Calculated properties

With r²SCAN, we obtain for CrRh$_2$Pd (space group R-3m) a L* (CIELAB colour) of 87, a CIE a* of 1, a b* value of 0.00 and a metric chroma C*$_{ab}$ of 1.
Calculations on Y$_4$SbPS$_2$ (space group P2/m) with r²SCAN yield an unscreened Drude ħω_p of 4.02 eV, a lowest of the three principal unscreened plasma energies of 3.66 eV, a lowest plasmon energy ħω_pl of 1.64 eV, a transparency window width above the plasmon energy of 0.00 eV, a total solar absorptance of an opaque surface of 58 % and a VLT (10 nm film) of 61 %.
With r²SCAN+SOC, we obtain for NaLi$_3$(NH$_2$)$_4$ (space group I-4) a spin splitting ΔE$_{VB}$ of 0.00 meV and a conduction-band spin splitting of 0.00 meV.
Calculations on Ca$_3$Ga$_4$O$_9$ (space group Cmm2) with r²SCAN yield an rms displacement of O along the a axis at 298 K of 0.098 Å, an rms displacement of O along the b axis at 298 K of 0.096 Å and a square root of the c-axis mean-square displacement (MSD) of O at 298 K of 0.084 Å.
Calculations on YPtSn$_4$ (space group Cmcm) with r²SCAN yield a V$_{zz}$ at the Y nucleus of 3.20 ×10²¹ V/m² and a η$_Q$(Y) of 0.50.
Calculations on Sr$_3$NF$_3$ (space group Pm-3m) with r²SCAN yield a nearest-neighbour Sr–F distance of 2.57 Å and a nearest-neighbour Sr–N distance of 2.57 Å.
Calculations on the copper indium sulfide (103) [I-42d]/copper gallium diselenide (103) [I-42d] interface, fit 3 with r²SCAN+rVV10 with dielectric-dependent hybrid r²SCAN band edges (remark: not checked against measurements) yield a valence band lineup (film measured from the substrate) of -0.18 eV and a conduction band lineup (film measured from the substrate) of -0.34 eV.
With r²SCAN, we obtain for YMg$_2$Cu$_2$ (space group P2$_1$/m) a V$_{zz}$ at the Y nucleus of 10.4 ×10²¹ V/m² and a η$_Q$(Y) of 0.14.
Calculations on marcasite-type RuP2 (space group Pnnm) (on the r2SCAN structure) with G0W0 from HSE06 yield a calculated direct gap E$_g$^dir of 1.60 eV.
With r²SCAN, we obtain for DyB2C2 (space group P4/mbm) a ρλ product along the least favorable axis of 15.5 ×10⁻¹⁶ Ω m².
Calculations on TaTe$_4$Br in bilayer form with r²SCAN+rVV10 (remark: this method failed a lab check: work of separation) yield a separation work of 0.308 J/m^2.
Calculations on electrons as charge carriers in zircon (ZrSiO$_4$) with r²SCAN+SOC yield a 300 K Seebeck coefficient when doped to 1e+18 carriers per cubic centimeter of -783 μV/K, a 300 K Seebeck coefficient when doped to 1e+19 carriers per cubic centimeter of -584 μV/K, a 300 K Seebeck coefficient when doped to 1e+20 carriers per cubic centimeter of -386 μV/K and a 300 K Seebeck coefficient when doped to 1e+21 carriers per cubic centimeter of -191 μV/K.